tetragonal Cs-Ca-Eu-Bi compound Cs$_{2}$CaEuBi$_{2}$ [P-4m2, No. 115] by r2SCAN+rVV10 -> vibrational free energy at 50 K 11 meV atom⁻¹, vibrational free energy at 100 K -1 meV atom⁻¹, vibrational free energy at 200 K -40 meV atom⁻¹, vibrational free energy at 298 K -91 meV atom⁻¹, vibrational free energy at 600 K -293 meV atom⁻¹, vibrational free energy at 1000 K -620 meV atom⁻¹
orthorhombic yttrium ruthenium telluride (Y$_{4}$RuTe$_{3}$) [Cmmm, No. 65] by r2SCAN+rVV10 -> Y 4d PDOS at E$_{F}$ (states/eV/Y atom) 0.87, Ru 4d PDOS at E$_{F}$ (states/eV/Ru atom) 0.33, Te 5s PDOS at E$_{F}$ (states/eV/Te atom) 0.007, Te 5p PDOS at E$_{F}$ (states/eV/Te atom) 0.099
orthorhombic magnesium molybdenum nitride (Mg$_{3}$MoN$_{4}$) [Pmn2$_{1}$, No. 31] by DFT-r2SCAN -> vibrational free energy at 50 K 79 meV atom⁻¹, vibrational free energy at 100 K 78 meV atom⁻¹, vibrational free energy at 200 K 72 meV atom⁻¹, vibrational free energy at 298 K 60 meV atom⁻¹, vibrational free energy at 600 K -11 meV atom⁻¹, vibrational free energy at 1000 K -159 meV atom⁻¹
orthorhombic scandium digermanide [Cmcm, No. 63], Ga incorporated on the Ge sublattice (Ga$_{\mathrm{Ge}}$) (next to 2 Ge and 6 Sc), substituted fraction x = 1/36 by DFT-HSE06 -> energy of substitution 0.34 eV
TiTa8 [I4/mmm] by DFT-r2SCAN -> average Ti Bader charge 0.98 e, average Ta Bader charge -0.12 e
orthorhombic GeSiO$_{4}$ [C222$_{1}$, No. 20] by DFT-PBEsol (remark: without LO-TO splitting) -> highest optical phonon frequency at Γ 1094 cm^-1
monoclinic Sc-Pt-Zn compound Sc$_{8}$PtZn$_{2}$ [C2/m, No. 12] by DFT-r2SCAN -> modulus of rigidity 25.8 GPa, Young's modulus (Y) 69.2 GPa, Poisson's ratio σ 0.34, ρ$_{calc}$ 4.89 g/cm³, K 72.5 GPa, universal anisotropy index (5G_V/G$_{R}$ + K$_{V}$/K$_{R}$ − 6) 3.0
monoclinic cesium calcium protactinium oxide (Cs$_{3}$Ca$_{2}$PaO$_{6}$) [C2/m, No. 12] by r2SCAN shifted to the HSE06 gap -> static refractive index n(0) 1.89, ε$_{inf}$ 3.56, index of refraction n for 589 nm light 1.92, optical anisotropy Δn in the long-wavelength limit 0.029, optical birefringence at 589 nm 0.029, Abbe value 38
Li2Nb2OsIrGa2 [P-4m2] by DFT-r2SCAN -> enthalpy of formation -0.50 eV per atom
BaZn2AlSi [I4mm] by DFT-r2SCAN -> volume-normalised absorption cross-section of a small spherical particle in water over 400–700 nm 11 μm²/μm³, volume-normalised absorption cross-section of a small spherical particle in water over 700–1350 nm 6.8 μm²/μm³
monoclinic Eu$_{2}$GeSe$_{4}$ [P2$_{1}$, No. 4] by r2SCAN+rVV10 -> enthalpy of formation -1.46 eV per atom
monoclinic manganese tin telluride (MnSn$_{2}$Te$_{4}$) [C2/m, No. 12], calculated at 300 K by r2SCAN+rVV10 -> cubic-to-harmonic force ratio in percent at classical thermal displacements 25, percentage contribution of four-phonon processes to the scattering of heat-carrying phonons 9, coherences' conductivity κ$_{C}$ as a percentage of total lattice thermal conductivity 9
orthorhombic Cr-Pd compound CrPd$_{2}$ [Pnma, No. 62] by DFT-r2SCAN -> ⟨V$_{Bader}$⟩(Cr) 10.9 Å^3, ⟨V$_{Bader}$⟩(Pd) 16.7 Å^3
Na3PaO4 [Fmmm] by DFT-r2SCAN -> energy above the convex hull 0.0 meV atom⁻¹, cohesive energy (E$_{coh}$) 5.35 eV per atom, ρ$_{calc}$ 5.59 g/cm³, ΔH$_{f}$ (incl. SOC) -2.744 eV per atom
trigonal BaRhSbO$_{6}$ [P312, No. 149], 121Sb Mössbauer spectroscopy by DFT-r2SCAN -> Sb Mössbauer shift δ (w.r.t. InSb) 6.96 mm/s, Sb quadrupole interaction eQV_zz -1.85 mm/s, V$_{zz}$(Sb) 4.22 ×10²¹ V/m², Sb quadrupolar asymmetry parameter η$_{Q}$ 0.00
Fe2CoRh [P4/mmm] by DFT-r2SCAN -> unscreened Drude plasma energy 5.82 eV, minimum unscreened plasma energy over polarizations 5.62 eV, solar absorptance of an opaque sample 40 %, visible transmittance T$_{vis}$ at a film thickness of 10 nm 19 %, width of the hyperbolic region 0.00 eV, average interband dielectric loss factor ε″ over the 800–2500 nm band 22
(001) orthorhombic Ge$_{3}$ReO$_{8}$ surface [Pmn2$_{1}$, No. 31] by DFT-r2SCAN (remark: perhaps lowered by a distortion) -> specific surface energy 1.28 J/m2
trigonal SiSb$_{4}$S$_{7}$ [P-3m1, No. 164] by vdW-DF3-opt2 -> volume 23.1 Å³ per atom
hexagonal NaLa$_{3}$GeS$_{7}$ [P6$_{3}$, No. 173] by DFT-r2SCAN -> in-plane electron effective mass m*$_{ab}$ 2.0 mₑ, effective electron mass in the c direction 0.70 mₑ
orthorhombic Nb-Ga compound NbGa [Cmcm, No. 63] by HSEsol (remark: doubtful: the average over energy may be far from the value at the Fermi level itself, and can even change the other way) -> density of states N(E) averaged over approximately E$_{F}$ ± 0.2 eV 0.186 states/eV per atom
rhombohedral Ag$_{6}$SiF$_{12}$ [R-3, No. 148] by DFT-HSE06 -> theoretical E$_{g}$ (one spin channel) 3.81 eV
NbIrS4 [Pmn21] by r2SCAN+rVV10 -> b-axis hole mass m$_{h}$,b 1.4 mₑ, effective mass of holes in the a direction 1.5 mₑ, c-axis hole mass m$_{h}$,c 5.0 mₑ
monoclinic lanthanum tin oxide (La$_{3}$SnO$_{3}$) [C2/m, No. 12] by DFT-r2SCAN -> DOS at E$_{F}$ with SOC 0.14 per eV per atom
Fe8Co7Cu [Pm-3m], (100) surface by DFT-r2SCAN -> specific surface energy 2.71 J/m2
tetragonal Mg$_{2}$SnSiP$_{4}$ [I-4, No. 82], Li incorporated on the Mg sublattice (Li$_{\mathrm{Mg}}$), 2c lattice site at (0, 0.5, 0.25) in reduced coordinates by r2SCAN with HSE06 band edges (remark: further charges may be stable) -> acceptor ionization energy (0/1-) 0.51 eV, (0/1-) CTL below the CBM 1.83 eV
L12 PtCu$_{3}$, uniaxial strain ∥ [110]: +3%, transverse dimensions constant by WC -> density of states N(E) averaged over approximately E$_{F}$ ± 0.2 eV 0.471 states/eV per atom, average Fermi velocity 5.612 10⁵ m/s
Rb$_{2}$PtC$_{2}$(10-10) (P-3m1)/silicon nitride (10-10) (P31c) by r2SCAN+rVV10 -> ideal work of separation (W$_{sep}$) 1.41 J/m2, d$_{min}$ (film–substrate) 1.93 Å, interface dipole barrier -3.54 eV
(110) cubic Rb-Na-Bi compound RbNa$_{2}$Bi surface [Fm-3m, No. 225], 8.5 Å thick layer by PET-MAD-S 1.6 (machine-learned potential) -> specific surface energy 0.35 J/m2
CaMgSn2Se4 [P2/m] by DFT-HSE06 -> theoretical band-gap energy 0.79 eV
PdP2 [Pa-3], at 300 K by DFT-r2SCAN -> frequency ω at which the normalized cumulative κ$_{L}$ of 100 nm grains reaches 50% 115 cm^-1, frequency ω at which the normalized cumulative κ$_{L}$ of 100 nm grains reaches 90% 242 cm^-1
TaNbN [P31m] by MACE-MPA-0 (machine-learned potential) -> lowest ω$_{opt}$(Γ) (< 0 if imaginary) 111.0 cm^-1
triclinic RbSbClF$_{3}$ [P-1, No. 2] by DFT-r2SCAN -> electron effective mass 1.20 mₑ